Calculated properties

SrAs₂O₆ [P3̄1m, No. 162], Sr vacancy (V_Sr), Δμ at the growth limit of lowest defect ΔHf by r2SCAN with HSE06 band edges (remark: further charges may be stable) -> defect formation energy at the valence band maximum (q = -2) 7.70 eV
SnGeTe2 [R3m], In on Sn's site, in the growth that favours it most by r2SCAN+rVV10 with HSE06 band edges -> formation energy for EF in the middle of the band gap 0.27 eV
Cu₂AgAu₃ [P4/mmm, No. 123] by r2SCAN -> occupation n_3d per Cu atom 9.8, Cu 3d-band center vs. EF (occupied states) -2.53 eV, occupation n_4d per Ag atom 9.9, Ag 4d-band center vs. EF (occupied states) -4.66 eV, occupation n_5d per Au atom 9.8, Au 5d-band center vs. EF (occupied states) -4.71 eV
CuInTiS₄ [Imma, No. 74] by r2SCAN -> ⟨V_Bader⟩(Cu) 14.2 Å^3, ⟨V_Bader⟩(In) 14.6 Å^3, ⟨V_Bader⟩(Ti) 9.1 Å^3, ⟨V_Bader⟩(S) 24.5 Å^3
CaAc₂RhO₆ [P2₁/c, No. 14] by r2SCAN -> absolute local spin moment on Rh including SOC 0.54 Bohr magnetons, total spin mag. moment incl. SO coupling 0.98 μB per formula unit
Na₃PaGe₂Te₆ [C2/m, No. 12] by r2SCAN+rVV10 shifted to the HSE06 gap -> n∞ 3.18, optical permittivity ε_opt 10.1, index of refraction n for 589 nm light 4.33, birefringence in the long-wavelength limit 0.547, birefringence Δn at 589 nm 1.562, lowest photon energy with direct absorption coefficient α_dir ≥ 1 μm⁻¹ 1.89 eV
Sr₂AuN [Cmcm, No. 63] by r2SCAN -> % change in a per 1% change in cell volume 0.38, percent change in lattice parameter b per 1% change in volume 0.32, percentage lattice strain Δc/c at 1% volume dilatation 0.30
Ru₄IrGa₅ [P4/mmm, No. 123] by r2SCAN -> closest Ru–Ga contact distance 2.57 Å, closest Ir–Ga contact distance 2.63 Å